According to rSCAN, cubic NaAuSe (F-43m) has a cell volume (Z = 4) of 269.0 Å³.

At the r2SCAN level, tetragonal Th5AgIn2 (I4/mcm) shows a cell volume of 947.5 Å³ and a number of atoms in the cell of 32.